Computed values

Crystal, Space group, System, Theory, Remark, Result
rubidium gadolinium zinc telluride RbGdZnTe3, Cmcm, -, r2SCAN+rVV10 shifted to the HSE06 gap, -, computed absorption edge offset above Eg 0.21 eV; direct absorption onset at α = 10 μm⁻¹ 2.74 eV; absorption coefficient at 589 nm from direct transitions 0.00 per μm; photovoltaic efficiency limit of a 0.5 μm film from direct optical transitions 14.5 %
C10H15NO2S, P21, -, r2SCAN+rVV10, -, density-of-states mass of conduction electrons 8.9 m0; effective DOS Nc (T = 300 K) 6.7e+20 cm^-3; E_CB2 − E_CB1 0.09 eV; effective mass of holes 3.9 m0; hole DOS mass mdh 4.3 m0; effective density of states in the valence band at room temperature 2.3e+20 cm^-3
Ti-Ni-Al compound Ti3Ni4Al, P4/mmm, -, r²SCAN, -, "ħω_p (intraband, unscreened) 4.33 eV; smallest eigenvalue of the unscreened plasma frequency tensor 4.11 eV; lowest plasmon energy ħω_pl 15.89 eV; opaque-surface solar absorptance α_sol 46 %; visible light transmission (VLT) through a 10 nm film 27 %; hyperbolic window width 0.00 eV"
Ta4AlC2P, P-6m2, -, r²SCAN, -, ε2 at 3 eV excluding the intraband (Drude) term 18; ε2 at 5 eV excluding the intraband (Drude) term 11
Pt-Zn-Ag compound PtZn4Ag4, Cm, -, PET-OMat-S (machine-learned potential), -, formation energy -0.13 eV/atom
CuOF, C2/m, -, r²SCAN, doubtful, formation energy -0.86 eV/atom
samarium terbium sulfide SmTbS3, Pnma, -, r²SCAN, -, mean atomic volume 22.4 A^3/atom
stannite Cu2MnSnS4, I-42m, -, r²SCAN, -, Sn 5p orbital occupancy per atom 2.0; S 3p orbital occupancy per atom 4.8; centroid of the occupied S 3p PDOS (E_VBM = 0) -4.10 eV
SrMn2F6, Pnma, (101) surface, "HSE06, as a correction to r2SCAN+U+rVV10", edges about 0.3 eV deeper on a face of like energy, surface ionisation potential at the HSE06 level 6.46 eV; electron affinity χ of the lowest-energy surface calculated with HSE06 1.21 eV
Y-Mg-Au-Ga compound YMgAu2Ga2, P-3m1, -, r²SCAN, -, ratio of absorption cross-section to particle volume for a small sphere suspended in water at wavelengths of 400 to 700 nm 21 μm²/μm³; ratio of absorption cross-section to particle volume for a small sphere suspended in water at wavelengths of 700 to 1350 nm 5.5 μm²/μm³
Au5Ge2Sb2, C2/m, -, r²SCAN, -, "hyperbolic window width 0.00 eV; mean ε2 over 800–2500 nm (interband only, no Drude term) 44"
thallium palladium plutonium sulfide TlPdPu2S4, Cmcm, -, r²SCAN, -, plasma energy ħω_p 1.07 eV; rms electron group velocity at EF 1.25 ×10⁵ m/s; ρλ 66.6 ×10⁻¹⁶ Ω m²; lowest plasma frequency ωp 0.53 eV; maximum Drude plasma frequency 1.59 eV; ρ × λ (best axis) 31.4 ×10⁻¹⁶ Ω m²
CsRbCu2BrCl3, Cm, -, HSE06, -, lowest zone-center optical phonon frequency (negative if imaginary) 29.01 cm-1
CSi3, P3m1, -, r²SCAN, -, formation energy 0.29 eV/atom
SrH4O2BrCl, Cm, -, HSEsol, -, isotropic shear modulus μ (Hill approximation) 3.09 GPa; polycrystalline Young's modulus (Hill) 8.44 GPa; highest zone-center phonon frequency of the computed cell 3640 cm-1; VRH Poisson's ratio 0.365; polycrystalline longitudinal elastic wave velocity vl 2.489 km s⁻¹; polycrystalline shear wave velocity 1.148 km s⁻¹
a-Zr0.7Al0.3O1.35N0.34 on top of GaN, -, -, r²SCAN, a learned potential made the glass, mass density of the insulator 4.808 g cm⁻³; ε∞ of the gate dielectric 4.644